Calculated properties

ZnNi$_{2}$Fe [No. 47]; r2SCAN meta-GGA; CIE L*: 80; colour parameter a*: 1; CIE b*: -1; C* value in CIELAB color space: 2
Pt$_{2}$Sr$_{2}$Si [No. 15]; r2SCAN meta-GGA; CIE L*: 78; colour parameter a*: 1; CIE b*: 4; C* value in CIELAB color space: 4
Al$_{3}$IrBa [No. 221]; r2SCAN meta-GGA; CIE L*: 72; colour parameter a*: 0.00; CIE b*: -6; C* value in CIELAB color space: 6
In$_{2}$PtRh [No. 123]; r2SCAN meta-GGA; CIE L*: 72; colour parameter a*: 0.00; CIE b*: -5; C* value in CIELAB color space: 5
Sr2Rh2Ge [C2/c]; r2SCAN meta-GGA; CIE L*: 78; colour parameter a*: -3; CIE b*: 6; C* value in CIELAB color space: 6
Al$_{4}$Rh$_{5}$Zr [No. 123]; r2SCAN meta-GGA; CIE L*: 76; colour parameter a*: 5; CIE b*: 4; C* value in CIELAB color space: 6
Al$_{8}$InSr$_{5}$ [No. 166]; r2SCAN meta-GGA; CIE L*: 80; colour parameter a*: -2; CIE b*: -3; C* value in CIELAB color space: 4
Mn$_{4}$NbTi [No. 160]; r2SCAN meta-GGA; CIE L*: 81; colour parameter a*: -2; CIE b*: 4; C* value in CIELAB color space: 4
Hf4InC2P [P-6m2]; r2SCAN meta-GGA; CIE L*: 74; colour parameter a*: 0.00; CIE b*: 5; C* value in CIELAB color space: 5
In$_{5}$AgRh$_{4}$ [No. 123]; r2SCAN meta-GGA; CIE L*: 76; colour parameter a*: 1; CIE b*: 3; C* value in CIELAB color space: 4
Ba4Au3Ge [Pmm2]; r2SCAN meta-GGA; CIE L*: 70; colour parameter a*: 2; CIE b*: 9; C* value in CIELAB color space: 9
SrLa2Ni2 [P4/mbm]; r2SCAN meta-GGA; CIE L*: 80; colour parameter a*: 0.00; CIE b*: 3; C* value in CIELAB color space: 3